Computed values

Formula	Symmetry	Functional	Result
tetragonal TbFeC	#131	r²SCAN	unit-cell volume (6 atoms) 96.36 Å³
NaFeTi3O8	Cm	r2SCAN+U	volume of the unit cell 291.2 Å³; number of formula units Z 2
TiAl3	Imm2	BLYP	unit cell volume (8 atoms) 136.3 Å³; volume per atom 17.03 Å³
tetragonal B2PN	#115	GGA-PBE	volume of the unit cell 35.06 Å³; number of atoms in the cell 4
LaRu4Sb12	Im-3	rVV10	cell volume (Z = 2) 857.5 Å³; volume per atom 25.22 Å³
hexagonal caesium manganese bromide	#194	r2SCAN+U+rVV10	conventional cell volume (Z = 2) 319.2 Å³
monoclinic Bi2FeAlO6	#12	AM05	unit-cell volume 220.4 Å³; number of formula units Z 2; volume per atom 11.02 Å³
YZr5N6	C2/m	r²SCAN	volume of the unit cell (24 atoms) 297.6 Å³
Na3ClI2	P-3m1	PBE+D3	unit cell volume (6 atoms) 176.0 Å³
trigonal ScHf2Cl7	#149	r2SCAN+rVV10	cell volume 477.8 Å³; number of formula units Z 2
trigonal ScGa2Al3N6	#156	MACE-MPA-0 (machine-learned potential)	cell volume V (Z = 1) 139.3 Å³
tetragonal Rb2CrVCl6	#139	r2SCAN+rVV10	volume of the conventional unit cell 490.2 Å³; number of atoms in the cell 20
rhombohedral Sr2BiCl	#166	BEEF-vdW	unit cell volume (hexagonal axes) 451.3 Å³; number of formula units Z 3
triclinic Ba2P2TeS5	#2	r2SCAN+rVV10	conventional cell volume 545.4 Å³; number of formula units Z 2; volume per atom 27.27 Å³
trigonal TaNb2S3Se3	#156	rev-vdW-DF2	volume of the conventional unit cell 183.0 Å³; number of atoms in the cell 9; volume per atom 20.33 Å³
rhombohedral ScBe5C3F	#160	GGA-PBEsol	cell volume (hexagonal axes) 245.7 Å³; number of formula units Z 3